1. Ti-In compound Ti<sub>3</sub>In in Pm-3n: r2SCAN with the coupling to phonons γ (r2SCAN) 15.82 mJ/(mol K²)
2. D022 TaGa<sub>3</sub>: r2SCAN with the coupling to phonons γ (r2SCAN) 1.76 mJ/(mol K²)
3. TiCu2Hg in Fm-3m: r2SCAN with the coupling to phonons γ (r2SCAN) 6.70 mJ/(mol K²)
4. zirconium ruthenium antimonide ZrRuSb in F-43m: r2SCAN with the coupling to phonons γ (r2SCAN) 16.39 mJ/(mol K²)
5. CaSiH in R-3m: r2SCAN with the coupling to phonons γ (r2SCAN) 1.21 mJ/(mol K²)
6. LaCu3Al2 in Cmmm: r2SCAN with the coupling to phonons γ (r2SCAN) 7.66 mJ/(mol K²)
7. CaTaN2 in R-3m: r2SCAN with the coupling to phonons γ (r2SCAN) 6.42 mJ/(mol K²)
8. sodium palladium hydride NaPdH<sub>3</sub> in Pm-3m: r2SCAN with the coupling to phonons γ (r2SCAN) 1.81 mJ/(mol K²)
9. tantalum niobium germanide TaNb<sub>2</sub>Ge in P4<sub>2</sub>/mmc: r2SCAN with the coupling to phonons γ (r2SCAN) 24.16 mJ/(mol K²)
10. B2 ZrRu in Pm-3m: r2SCAN with the coupling to phonons γ (r2SCAN) 1.30 mJ/(mol K²)
11. mercury niobium oxide Hg<sub>2</sub>Nb<sub>4</sub>O<sub>5</sub> in P4/mmm: r2SCAN with the coupling to phonons γ (r2SCAN) 15.98 mJ/(mol K²)
12. LiRh6SiP3 in P-6m2: r2SCAN with the coupling to phonons γ (r2SCAN) 14.42 mJ/(mol K²)